DFT results

With mTASK, we obtain for MgZn2S2Te (space group Imm2, no. 44) a calculated max. energy gap near EF of 2.958 eV and a calculated gap between the highest occupied and lowest unoccupied levels of 2.958 eV.

Calculations on cubic CdSe(110) with a trigonal SiO2(01-11) overlayer with r2SCAN+rVV10 yield a d_min (film–substrate) of 2.11 Å.

With r²SCAN, we obtain for Na6CoS4 (space group P6_3mc, no. 186) an electron DOS effective mass of 3.7 m_0, a Nc at 300 K of 1.8e+20 per cm³, a splitting between the lowest CB and the next like-spin CB of 0.00 eV, a mh of 11 m_0, a hole DOS mass mdh of 8.2 m_0 and a hole effective density of states (Nv) at 300 K of 5.9e+20 per cm³.

Calculations on the (10-11) surface of LiSr3RuO6 (space group R-3c, no. 167) (terminated by half a plane of LiSr, with O beneath) with r²SCAN yield a magnetization integrated within the sphere around each topmost Ru atom of 1.35 Bohr magnetons.

Calculations on Rb4TlY3O8 (space group R-3m) with r2SCAN shifted to the HSE06 gap yield a direct optical absorption onset E_onset at 1 μm⁻¹ of 3.36 eV, a calculated absorption threshold measured from the band-gap energy of 0.47 eV, a direct optical absorption onset E_onset at 10 μm⁻¹ of 4.01 eV, a coefficient of direct absorption for 589 nm light of 0.00 per μm and a photovoltaic efficiency limit of a 0.5 μm film from direct optical transitions of 1.6 %.

With r²SCAN, we obtain for Li4(O2)3 (space group Cc, no. 9) a ρ × λ (worst axis) of 220 ×10⁻¹⁶ Ω m² and a current spin polarization of -100 %.

With HSE06, we obtain for the complex formed by Al replacing Si and F replacing O in hafnium silicate (HfSiO4) (space group I4_1/amd, no. 141) a binding energy Eb (energy released on pairing) for Al_{Si}× + F_{O}• ⇌ (Al_{Si}-F_{O})• of 0.67 eV and a binding energy Eb (energy released on pairing) for Al_{Si}′ + F_{O}• ⇌ (Al_{Si}-F_{O})× of 1.12 eV.

With r2SCAN+rVV10, we obtain for Cs2PdCl4 (space group P4/mmm) (at 300 K) a phonon thermal conductivity of 0.77 W m-1 K-1, an isotope-pure lattice thermal conductivity (LTC) of 0.77 W m-1 K-1, a lattice thermal conductivity κL for 100 nm grains of 0.62 W m-1 K-1, a lattice heat diffusivity of 0.70 mm²/s, a constant-volume heat capacity of 1.10 MJ/(m³ K) and a heat-capacity-weighted anharmonic phonon linewidth as a percentage of frequency of 6.2.